formula & space group & system & functional & result \\
\hline
Li2PbGeSe4 & I-42m & - & AM05 & directional harmonic mean hole mass ⟨1/mh*⟩⁻¹ 0.515 m0; shear modulus (VRH average) 17.73 GPa; VRH-averaged elastic modulus E 46.33 GPa; elastic stiffness c11 71.75 GPa; elastic stiffness c12 26.81 GPa \\
ZnGaAlSe4 & I-4 & holes & r2SCAN + spin-orbit coupling & max. power factor/τ (Seebeck magnitude ≥ 100 μV/K, T = 300 K) 10 ×10¹⁰ W/(m K² s) \\